[r2SCAN+U] ZnNiO2 (R-3m): EFG tensor eigenvalue V_zz for Zn = -0.111 ×10²¹ V/m², electric field gradient asymmetry η at the zinc nucleus = 0.00, absolute value of the nuclear quadrupole coupling constant of zinc = 0.326 MHz, highest Zn NQR frequency = 0.098 MHz, EFG tensor eigenvalue V_zz for Ni = 0.072 ×10²¹ V/m², electric field gradient asymmetry η at the nickel nucleus = 0.00
[DFT (r2SCAN)] Fe1 Hf2 Zn1 (P4/mmm): EFG tensor eigenvalue V_zz for Hf = 12.4 ×10²¹ V/m², electric field gradient asymmetry η at the hafnium nucleus = 0.73, absolute value of the nuclear quadrupole coupling constant of hafnium = 1014 MHz, highest Hf NQR frequency = 205 MHz, EFG tensor eigenvalue V_zz for Fe = -0.38 ×10²¹ V/m², electric field gradient asymmetry η at the iron nucleus = 0.00